formula & space group & functional & result \\
\hline
Rb4RuH6 & Im-3m & r2SCAN+rVV10 & unit cell volume (Z = 2) 521.0 Å³ \\
InSb$_4$Se$_7$ & P-3m1 & optPBE-vdW & cell volume V 338.5 Å³; number of atoms in the cell 12 \\